* ordered InP0.5As0.5 in P-4m2, -1.2% isotropic strain within the (001) plane: DFT-HSE06 calculated smallest direct gap 0.943 eV